crystal & symmetry & functional & result \\
\hline
BaAlNiGe2 & F222 & BEEF-vdW & conventional cell volume (20 atoms) 423.9 Å³ \\
WNi3Zn2 & P4/mmm & MACE-MPA-0 (machine-learned potential) & conventional cell volume (Z = 1) 74.87 Å³; volume per atom 12.48 Å³ \\